c-BAs, As-on-B antisite defect by r2SCAN with HSE06 band edges (remark: further charges may be stable) -> zero-phonon transition energy for electron capture by the q = +2 defect 1.09 eV, reorganization energy for electron capture by the q = +2 defect 0.10 eV, average vibrational quantum for electron capture by a centre of charge +2 45 meV, Huang–Rhys factor (lower bound) for electron capture in the +2 charge state 2.2, classical barrier height Eb for radiationless electron capture at defect charge +2 2.47 eV, luminescence peak if a centre of charge +2 captures an electron radiatively 0.99 eV
normal spinel Mg₂TiO₄, Al incorporated on the Mg sublattice by r2SCAN with HSE06 band edges (remark: further charges may be stable) -> zero-phonon line for hole capture in charge state 0 5.33 eV, Franck–Condon relaxation energy on hole trapping by the 0 charge state 0.37 eV, mean phonon energy of the q → q + 1 hole-capture transition with q = 0 85 meV, Huang–Rhys factor (lower bound) for hole capture in the 0 charge state 4.4, classical activation barrier to radiationless hole capture at a centre of charge 0 16.42 eV, free-to-bound emission peak (radiative hole capture, initial q = 0) 4.95 eV
stillwellite-type BaBPO₅, O vacancy, 3b position, fractional coordinates 0.96, 0, 1/6 by r2SCAN with HSE06 band edges (remark: further charges may be stable) -> zero-phonon line for hole capture in charge state +1 4.09 eV, Franck–Condon relaxation energy on hole trapping by the +1 charge state 2.44 eV, mean phonon energy of the q → q + 1 hole-capture transition with q = +1 91 meV, Huang–Rhys factor (lower bound) for hole capture in the +1 charge state 26.8, classical activation barrier to radiationless hole capture at a centre of charge +1 0.28 eV, free-to-bound emission peak (radiative hole capture, initial q = +1) 1.64 eV
Y₃BiO₃ (C2/m), Te incorporated on the Bi sublattice by r2SCAN with HSE06 band edges -> zero-phonon line for hole capture in charge state 0 0.55 eV, Franck–Condon relaxation energy on hole trapping by the 0 charge state 0.17 eV, free-to-bound emission peak (radiative hole capture, initial q = 0) 0.38 eV, emission bandwidth at 300 K for hole capture by a center of charge 0 0.22 eV
Ti3GeO8 (C222), F on O's site, site 8l at 0.25 0.46 0.75 by r2SCAN with HSE06 band edges (remark: further charges may be stable) -> zero-phonon line for hole capture in charge state 0 3.68 eV, Franck–Condon relaxation energy on hole trapping by the 0 charge state 0.68 eV, mean phonon energy of the q → q + 1 hole-capture transition with q = 0 90 meV, Huang–Rhys factor (lower bound) for hole capture in the 0 charge state 7.6, classical activation barrier to radiationless hole capture at a centre of charge 0 3.32 eV, free-to-bound emission peak (radiative hole capture, initial q = 0) 3.00 eV
Hf₃ZrO₈ (P1), Cl incorporated on the O sublattice, site at 0.34 0.64 0.6, multiplicity 1, Wyckoff letter a by r2SCAN with HSE06 band edges -> zero-phonon line for hole capture in charge state 0 5.03 eV, Franck–Condon relaxation energy on hole trapping by the 0 charge state 0.81 eV, mean phonon energy of the q → q + 1 hole-capture transition with q = 0 64 meV, Huang–Rhys factor (lower bound) for hole capture in the 0 charge state 12.8, classical activation barrier to radiationless hole capture at a centre of charge 0 5.45 eV, free-to-bound emission peak (radiative hole capture, initial q = 0) 4.21 eV
ZnGaAlO4 (Imma), Eu on Zn's site by r2SCAN with HSE06 band edges -> zero-phonon line for hole capture in charge state 0 3.65 eV, Franck–Condon relaxation energy on hole trapping by the 0 charge state 0.74 eV, mean phonon energy of the q → q + 1 hole-capture transition with q = 0 80 meV, Huang–Rhys factor (lower bound) for hole capture in the 0 charge state 9.2, free-to-bound emission peak (radiative hole capture, initial q = 0) 2.92 eV
La₂Ti₂SiO₉ (C2/m), N incorporated on the O sublattice, crystallographic site 4i, (x, y, z) = (0.47, 0, 0.81) by r2SCAN with HSE06 band edges -> zero-phonon transition energy for electron capture by the q = 0 defect 2.55 eV, reorganization energy for electron capture by the q = 0 defect 1.29 eV, average vibrational quantum for electron capture by a centre of charge 0 65 meV, Huang–Rhys factor (lower bound) for electron capture in the 0 charge state 19.8, classical barrier height Eb for radiationless electron capture at defect charge 0 0.31 eV, luminescence peak if a centre of charge 0 captures an electron radiatively 1.26 eV
ZnSn2O5 (Cmcm), N on O's site, site 4c at 0 0.78 0.25 by r2SCAN with HSE06 band edges -> zero-phonon transition energy for electron capture by the q = 0 defect 1.53 eV, reorganization energy for electron capture by the q = 0 defect 0.96 eV, average vibrational quantum for electron capture by a centre of charge 0 51 meV, Huang–Rhys factor (lower bound) for electron capture in the 0 charge state 18.9, classical barrier height Eb for radiationless electron capture at defect charge 0 0.09 eV
titanite-type CaAlSiO₄F, Si vacancy by r2SCAN with HSE06 band edges -> zero-phonon transition energy for electron capture by the q = -2 defect 3.70 eV, reorganization energy for electron capture by the q = -2 defect 4.30 eV, average vibrational quantum for electron capture by a centre of charge -2 83 meV, Huang–Rhys factor (lower bound) for electron capture in the -2 charge state 52.0, classical barrier height Eb for radiationless electron capture at defect charge -2 0.02 eV
Lu₃B₅O₁₂ (Pmna), C incorporated on the O sublattice, on the 4g position, fractional coordinates 0.25, 0.66, 0.25 by r2SCAN with HSE06 band edges (remark: further charges may be stable) -> zero-phonon transition energy for electron capture by the q = 0 defect 4.47 eV, reorganization energy for electron capture by the q = 0 defect 1.60 eV, average vibrational quantum for electron capture by a centre of charge 0 85 meV, Huang–Rhys factor (lower bound) for electron capture in the 0 charge state 18.8, luminescence peak if a centre of charge 0 captures an electron radiatively 2.88 eV
PbTeO3 (P41), interstitial Pb by r2SCAN with HSE06 band edges (remark: further charges may be stable) -> zero-phonon transition energy for electron capture by the q = +4 defect 2.48 eV, reorganization energy for electron capture by the q = +4 defect 1.17 eV, average vibrational quantum for electron capture by a centre of charge +4 54 meV, classical barrier height Eb for radiationless electron capture at defect charge +4 0.37 eV, luminescence peak if a centre of charge +4 captures an electron radiatively 1.31 eV, 300 K emission peak width (FWHM) for capture of a CBM electron by the +4 charge state 0.67 eV
K₃AlP₂ (P1̄), Al vacancy, crystallographic site 2i, (x, y, z) = (0.35, 0.22, 0.57) by r2SCAN+rVV10 with HSE06 band edges (remark: further charges may be stable) -> zero-phonon transition energy for electron capture by the q = 0 defect 0.82 eV, reorganization energy for electron capture by the q = 0 defect 1.19 eV
tetragonal YTaO₄ (I4₁/a), Ta-on-Y antisite defect by r2SCAN with HSE06 band edges (remark: further charges may be stable) -> zero-phonon line for hole capture in charge state +1 4.09 eV, Franck–Condon relaxation energy on hole trapping by the +1 charge state 0.78 eV, mean phonon energy of the q → q + 1 hole-capture transition with q = +1 80 meV, Huang–Rhys factor (lower bound) for hole capture in the +1 charge state 9.7, classical activation barrier to radiationless hole capture at a centre of charge +1 3.51 eV, free-to-bound emission peak (radiative hole capture, initial q = +1) 3.31 eV
C₁₂H₁₆CaK₂N₁₂O₁₆ (C2/m), Ca-on-K antisite defect by r2SCAN+rVV10 with HSE06 band edges (remark: further charges may be stable) -> zero-phonon line for hole capture in charge state 0 4.61 eV, Franck–Condon relaxation energy on hole trapping by the 0 charge state 1.87 eV, mean phonon energy of the q → q + 1 hole-capture transition with q = 0 119 meV, Huang–Rhys factor (lower bound) for hole capture in the 0 charge state 15.7, classical activation barrier to radiationless hole capture at a centre of charge 0 1.00 eV, free-to-bound emission peak (radiative hole capture, initial q = 0) 2.74 eV
CaTe₂O₅ (P2₁/c), Te-on-Ca antisite defect by r2SCAN with HSE06 band edges (remark: further charges may be stable) -> zero-phonon line for hole capture in charge state 0 2.57 eV, Franck–Condon relaxation energy on hole trapping by the 0 charge state 1.09 eV, mean phonon energy of the q → q + 1 hole-capture transition with q = 0 43 meV, classical activation barrier to radiationless hole capture at a centre of charge 0 0.50 eV, free-to-bound emission peak (radiative hole capture, initial q = 0) 1.48 eV, emission bandwidth at 300 K for hole capture by a center of charge 0 0.62 eV
SrLuCuS₃ (Cmcm), Zr incorporated on the Lu sublattice by r2SCAN with HSE06 band edges (remark: further charges may be stable) -> zero-phonon line for hole capture in charge state 0 1.64 eV, Franck–Condon relaxation energy on hole trapping by the 0 charge state 0.37 eV, mean phonon energy of the q → q + 1 hole-capture transition with q = 0 29 meV, Huang–Rhys factor (lower bound) for hole capture in the 0 charge state 12.9, classical activation barrier to radiationless hole capture at a centre of charge 0 1.08 eV, free-to-bound emission peak (radiative hole capture, initial q = 0) 1.27 eV
B₄C (Cm), As incorporated on the C sublattice, site at 0.2 0 0.99, multiplicity 2, Wyckoff letter a by r2SCAN with HSE06 band edges -> zero-phonon line for hole capture in charge state -1 2.90 eV, Franck–Condon relaxation energy on hole trapping by the -1 charge state 0.62 eV, mean phonon energy of the q → q + 1 hole-capture transition with q = -1 69 meV, Huang–Rhys factor (lower bound) for hole capture in the -1 charge state 8.9, classical activation barrier to radiationless hole capture at a centre of charge -1 2.10 eV, free-to-bound emission peak (radiative hole capture, initial q = -1) 2.28 eV
Mg3V2O8 (R-3m), Ni on Mg's site by r2SCAN with HSE06 band edges -> zero-phonon transition energy for electron capture by the q = +1 defect 3.66 eV, reorganization energy for electron capture by the q = +1 defect 0.92 eV, average vibrational quantum for electron capture by a centre of charge +1 79 meV, Huang–Rhys factor (lower bound) for electron capture in the +1 charge state 11.7, luminescence peak if a centre of charge +1 captures an electron radiatively 2.74 eV
Si₂(CN₂)N₂ (Aea2), Ta incorporated on the C sublattice by r2SCAN with HSE06 band edges (remark: further charges may be stable) -> zero-phonon line for hole capture in charge state 0 3.16 eV, Franck–Condon relaxation energy on hole trapping by the 0 charge state 1.71 eV, mean phonon energy of the q → q + 1 hole-capture transition with q = 0 81 meV, Huang–Rhys factor (lower bound) for hole capture in the 0 charge state 21.0, classical activation barrier to radiationless hole capture at a centre of charge 0 0.31 eV, free-to-bound emission peak (radiative hole capture, initial q = 0) 1.45 eV
α-Sr₃(PO₄)₂ (R3̄m), Y incorporated on the Sr sublattice, site at 0 0 0, multiplicity 3, Wyckoff letter a by r2SCAN with HSE06 band edges -> zero-phonon line for hole capture in charge state -1 5.80 eV, Franck–Condon relaxation energy on hole trapping by the -1 charge state 3.04 eV, mean phonon energy of the q → q + 1 hole-capture transition with q = -1 43 meV, Huang–Rhys factor (lower bound) for hole capture in the -1 charge state 70.7, classical activation barrier to radiationless hole capture at a centre of charge -1 0.63 eV, free-to-bound emission peak (radiative hole capture, initial q = -1) 2.76 eV
elpasolite Cs₂NaErCl₆, Cs-on-Na antisite defect by r2SCAN+rVV10 with HSE06 band edges (remark: further charges may be stable) -> zero-phonon transition energy for electron capture by the q = +1 defect 4.93 eV, reorganization energy for electron capture by the q = +1 defect 1.62 eV, average vibrational quantum for electron capture by a centre of charge +1 32 meV, Huang–Rhys factor (lower bound) for electron capture in the +1 charge state 50.1, classical barrier height Eb for radiationless electron capture at defect charge +1 1.69 eV, luminescence peak if a centre of charge +1 captures an electron radiatively 3.31 eV
PtS₂ (R3̄m), F incorporated on the S sublattice by r2SCAN+rVV10 with HSE06 band edges -> zero-phonon line for hole capture in charge state 0 1.15 eV, Franck–Condon relaxation energy on hole trapping by the 0 charge state 0.26 eV, mean phonon energy of the q → q + 1 hole-capture transition with q = 0 28 meV, Huang–Rhys factor (lower bound) for hole capture in the 0 charge state 9.3, classical activation barrier to radiationless hole capture at a centre of charge 0 0.74 eV, free-to-bound emission peak (radiative hole capture, initial q = 0) 0.88 eV
Cu₂MgSiSeS₃ (Cm), N incorporated on the S sublattice, site at 0.89 0 0.73, multiplicity 2, Wyckoff letter a by r2SCAN with HSE06 band edges (remark: further charges may be stable) -> zero-phonon transition energy for electron capture by the q = 0 defect 1.91 eV, reorganization energy for electron capture by the q = 0 defect 0.19 eV, average vibrational quantum for electron capture by a centre of charge 0 43 meV, classical barrier height Eb for radiationless electron capture at defect charge 0 3.88 eV, luminescence peak if a centre of charge 0 captures an electron radiatively 1.72 eV, 300 K emission peak width (FWHM) for capture of a CBM electron by the 0 charge state 0.26 eV